Calculated properties

ordered Hf0.5Ti1.5N [No. 38] by DFT-PBE → ΔE_f -1.3 eV atom⁻¹
LiHg3 [No. 194] by DFT (r2SCAN) → ΔE_f -0.2 eV atom⁻¹; vs expt.: formation enthalpy = -113 kJ/mol
CaNi2P2 [I4/mmm] by DFT (LDA) (remark: doubtful: it includes the strain energy of another functional's geometry) → ΔE_f -0.9 eV atom⁻¹
NbC [P63/mmc] by DFT (r2SCAN) → ΔE_f -0.6 eV atom⁻¹; vs expt.: NbC (Fm-3m): formation enthalpy = -140.6 kJ/mol (298.15 K)
thallium selenate [No. 164] by r2SCAN+rVV10 → ΔE_f -0.9 eV atom⁻¹; vs expt.: Tl2SeO4 (Pnma): formation enthalpy = -635.8 kJ/mol (298.15 K, solubility measurements)
Cd(OH)Br [P63mc] by DFT (r2SCAN) → ΔE_f -1.1 eV atom⁻¹
Lu3TaO7 [No. 14] by r2SCANh → ΔE_f -3.7 eV atom⁻¹
FeHfTe [No. 216] by DFT-PBE → ΔE_f -0.4 eV atom⁻¹
MgTi2O2(AsO4)2 [P21/c] by DFT (r2SCAN) → ΔE_f -2.4 eV atom⁻¹
Pt4Ag5 [No. 139] by DFT (r2SCAN) → ΔE_f 0.0 eV atom⁻¹
Fe2OCl4 [No. 12] by DFT (r2SCAN) → ΔE_f -1.2 eV atom⁻¹
Na4MgGe [No. 129] by DFT (r2SCAN) → ΔE_f -0.1 eV atom⁻¹
Lu2PdN2 [I4/mmm] by DFT (r2SCAN) → ΔE_f -1.6 eV atom⁻¹
MgCuSn [No. 216] by DFT (r2SCAN) → ΔE_f 0.1 eV atom⁻¹
Gd3PtAl5 [No. 189] by DFT (r2SCAN) → ΔE_f -0.7 eV atom⁻¹
LuRu2Si2 [No. 139] by LAK → ΔE_f -0.9 eV atom⁻¹